Crystal	Symmetry	Case	Theory	one-dimensional root mean square displacement of germanium atoms at 298 K (PBEsol) [Å]
Hf4NbGe4	Pnma	element: Ge	PBEsol, harmonic	0.0676